Calculated properties

Formula	Space group	Functional	Remark	Result
Hg1 Pb2 Te6 Zn3	C2/m, no. 12	DFT-PBEsol	-	conventional cell volume 640.7 Å³; number of formula units Z 2
Hg2 Se3 Te1 Zn2	C2, no. 5	PET-OMAD-S (machine-learned potential)	-	conventional cell volume 426.5 Å³; number of formula units Z 2
Tm2Hg	Pnma	DFT (r2SCAN)	-	conventional cell volume (12 atoms) 310.4 Å³; volume per atom 25.87 Å³
Hf1 Pt2 S8 Sn1	C2/m, no. 12	rev-vdW-DF2	-	conventional cell volume 490.7 Å³; number of formula units Z 2
Ba1 Ca3 O1	Pm-3m, no. 221	SevenNet-0 (machine-learned potential)	-	conventional cell volume (Z = 1) 146.5 Å³
Ba12 Ni2 Sn5	P-6, no. 174	DFT (r2SCAN)	-	conventional cell volume 776.7 Å³; number of atoms in the cell 19
Be1 Br3 Cs1	Cmc21, no. 36	DFT (LDA)	doubtful: it relaxed to a cell whose proportions differ from the given one's by over 8%	conventional cell volume 573.8 Å³; number of formula units Z 4
Be1 H3 K1	P63/mmc, no. 194	DFT (r2SCAN)	-	conventional cell volume (10 atoms) 105.6 Å³